Computed values

| compound | symmetry | system | theory | result |
|---|---|---|---|---|
| monoclinic Nb₈Co₄SnSb₃ | Cm | -2.4% biaxial strain in the (100) plane | r2SCAN+SOC | electronic density of states near the Fermi level (within about 0.4 eV) 0.827 states/eV per atom |
| hexagonal Al₅C₃N(0001) deposited on rhombohedral Ca₂AsI(0001) | - | - | r2SCAN+rVV10 with HSE06 band edges | valence band offset Ev(film) − Ev(substrate) 0.455 eV; conduction band offset Ec(film) − Ec(substrate) 0.652 eV |
| β-CrPO4 | Cmcm | - | HSE06 | electronic part of the relative permittivity (εel) 3.50; n 1.87; linear birefringence 0.053; below-gap reflectance 0.092; optical polarizability 6.74 Å³ per formula unit |
| tetragonal TmBi₂O₄Br | P4/mmm | at 600 K | r²SCAN | a-axis phonon thermal conductivity κph 4.2 W/m·K; b-axis lattice thermal conductivity 4.2 W/m·K; lattice thermal conductivity κl in the c direction 0.75 W/m·K |
| monoclinic ZnNiP₄O₁₂ | C2/c | at 300 K | r2SCAN+U | third-order force as a percentage of the second-order force for classical thermal displacements 13 |
| triclinic Ag₂AsPS₄ | P1 | - | r2SCAN+rVV10 | second-order elastic constant C44 18.1 GPa; second-order elastic constant C55 21.3 GPa; second-order elastic constant C66 10.1 GPa; second-order elastic constant C14 2.4 GPa; second-order elastic constant C15 2.2 GPa; second-order elastic constant C16 -4.9 GPa |
| tetragonal Cu₃SnTe₄ | I4̄2m | - | LDA | lowest q = 0 optical phonon frequency ν_opt (minus sign if imaginary) 57.93 cm⁻¹ |
| monoclinic Na₂VF₅ | C2/c | - | r2SCAN+U | ΔE_hull 2 meV per atom; mass per unit volume 3.01 g cm⁻³ |